Simulation summary

Gd6FeTe2 in P-62m; DFT (r2SCAN); magnetic moment per formula unit: 45.49 μB
TaIr2 in P63/mmc; DFT (r2SCAN); magnetic moment per formula unit: 0.00 μB